With r2SCAN+U, we obtain for the (010) surface of FeV3O8 in Cm (ending in FeV3O8 over FeV3O8) a site-projected magnetic moment of the outermost Fe atoms of 3.78 Bohr magnetons. With r2SCAN, we obtain for a (100)-oriented surface of cubic Ni2FeO4 in Fd-3m (a half layer of Fe termination above Ni2O4) a site-projected magnetic moment of the outermost Fe atoms of 3.43 Bohr magnetons and a site-projected magnetic moment of the outermost Ni atoms of 0.95 Bohr magnetons. Calculations on a (010)-oriented surface of orthorhombic BaMnS2 in Cmcm (S termination above Ba) with r2SCAN+rVV10 yield a site-projected magnetic moment of the outermost Mn atoms of 3.96 Bohr magnetons. Calculations on a (100)-oriented surface of monoclinic manganese(II) metavanadate in C2/c (O termination above O, V and O) with r2SCAN+U yield a site-projected magnetic moment of the outermost Mn atoms of 4.06 Bohr magnetons. Calculations on a (110)-oriented surface of cubic Fe3Pt in Fm-3m (Fe3Pt termination above Fe3Pt) with r2SCAN yield a site-projected magnetic moment of the outermost Pt atoms of 0.46 Bohr magnetons. Calculations on the (11-1) surface of NiV2O6 in C2/c (ending in O over V) with r2SCAN+U yield a site-projected magnetic moment of the outermost Ni atoms of 1.63 Bohr magnetons. Calculations on a (100)-oriented surface of orthorhombic Co2Mn3O8 in Pmn21 (Mn (out of MnO) termination above O (out of MnO) and O) with r2SCAN+U yield a site-projected magnetic moment of the outermost Mn atoms of 3.17 Bohr magnetons. Calculations on a (101)-oriented surface of tetragonal MnCu3 in I4/mmm (a half layer of Cu termination above Cu and Mn) with r2SCAN yield a site-projected magnetic moment of the outermost Mn atoms of 3.96 Bohr magnetons. Calculations on a (10-1)-oriented surface of monoclinic Ca2CoSbO6 in P21/c (2 O termination above O) with r2SCAN+U yield a site-projected magnetic moment of the outermost Co atoms of 2.70 Bohr magnetons. Calculations on the (0001) surface of Ba2Cu2IrO6 in R-3m (ending in Ba over CuO3) with r2SCAN yield a site-projected magnetic moment of the outermost Ir atoms of 0.72 Bohr magnetons. Calculations on a (110)-oriented surface of cubic Sr6NbO8 in Fm-3m (a half layer of Sr termination above 2 O) with r2SCAN yield a site-projected magnetic moment of the outermost Nb atoms of 0.00 Bohr magnetons. Calculations on a (110)-oriented surface of tetragonal Nb4FeP in P4/mcc (a half layer of Nb termination above Nb) with r2SCAN yield a site-projected magnetic moment of the outermost Fe atoms of 0.51 Bohr magnetons. Calculations on a (100)-oriented surface of orthorhombic K2Cu(CO3)2 in Fdd2 (O termination above KCO, O and Cu) with r2SCAN yield a site-projected magnetic moment of the outermost Cu atoms of 0.57 Bohr magnetons. Calculations on a (010)-oriented surface of monoclinic K2Na2IrO4 in P21/c (2 O termination above 2 Na) with r2SCAN yield a site-projected magnetic moment of the outermost Ir atoms of 1.12 Bohr magnetons. Calculations on a (001)-oriented surface of infinite-layer SrCuO2 in P4/mmm (a half layer of Sr termination above CuO2) with r2SCAN yield a site-projected magnetic moment of the outermost Cu atoms of 0.44 Bohr magnetons. With r2SCAN, we obtain for a (0001)-oriented surface of hexagonal UPdSn in P63/mmc (a half layer of U termination above PdSn) a site-projected magnetic moment of the outermost U atoms of 2.83 Bohr magnetons.